Calculated properties

Formula; Space group; Functional; Result
VW2N3; Cm; LDA; density of states within about 0.2 eV of the Fermi energy 0.517 states/eV per atom
YMg2Pd2; I4/mmm; r2SCAN; "zz component of the Y electric-field-gradient tensor in its principal axis system 5.52 ×10²¹ V/m²; asymmetry parameter η of the Y EFG tensor 0.00; zz component of the Mg electric-field-gradient tensor in its principal axis system -0.35 ×10²¹ V/m²; asymmetry parameter η of the Mg EFG tensor 0.00; magnitude of C_Q(Mg) 1.70 MHz; highest pure quadrupole resonance frequency of magnesium 0.509 MHz"